compound	functional	shortest distance across [Å]	interface dipole [eV]
orthorhombic HfSi(001)/tetragonal BaCu2O2(112) interface	r2SCAN+rVV10	1.90	0.0635